DFT results

Task: estimate the r2SCAN+rVV10 result for NaLuTe2 (R-3m).
Answer: net moment per formula unit 0.00 μB

Task: estimate the HSE06 result for BaMnAsBi (I4/mmm, no. 139).
Answer: net magnetic moment 0.00 μB per formula unit

Task: estimate the LDA result for WRuO5 (I4mm, no. 107).
Answer: total spin moment 0.00 μB/formula unit

Task: estimate the r2SCAN result for La2O5Se (Cmc21, no. 36).
Answer: total magnetic moment 0.00 μB per formula unit

Task: estimate the HSE06 result for Sc2GeP (Cmcm, no. 63).
Answer: total magnetic moment 0.00 μB per formula unit

Task: estimate the r2SCAN result for WTa (Cmmm, no. 65).
Answer: total spin moment 0.00 μB/formula unit

Q: What does HISS give for NiPd2CoFe4 (I4/mmm, no. 139) (remark: another spin order may be lower)?
A: The total spin moment per formula unit is 15.90 μB.

Task: estimate the r2SCAN+rVV10 result for GaZnAsTe (Pmm2, no. 25).
Answer: net magnetic moment 0.00 μB/formula unit

Task: estimate the r2SCAN+rVV10 result for WO8P2 (C2/m, no. 12).
Answer: magnetic moment 0.00 μB per formula unit

Q: What does HSE06 give for BiY3O7 (Cmcm, no. 63)?
A: The total magnetic moment is 0.00 μB per formula unit.

Q: What does r2SCANh give for ZnCs2SiO4 (I-4, no. 82)?
A: The magnetic moment per formula unit is 0.00 μB.

Task: estimate the HSEsol result for HgAg3PO4 (P1, no. 1).
Answer: magnetic moment 0.00 μB per formula unit

Q: What does r2SCAN give for Mo3W (Ibam, no. 72)?
A: The total magnetic moment is 0.00 μB per formula unit.

Task: estimate the r2SCAN result for ZrY3O6 (R-3, no. 148).
Answer: total spin moment 0.00 μB per formula unit

Task: estimate the r2SCAN+rVV10 result for CuPbBr3 (Cmcm, no. 63).
Answer: magnetic moment 0.00 μB per formula unit

Task: estimate the PBEsol result for ErAl2 (P6/mmm) (remark: other calculations of this phase find no net moment).
Answer: total magnetic moment 2.46 μB/formula unit